Simulation summary

PET-OMAD-S (machine-learned potential) run on CsRbBr2 [P4/mmm] finished: volume of the unit cell = 174.3 Å³, number of atoms in the cell = 4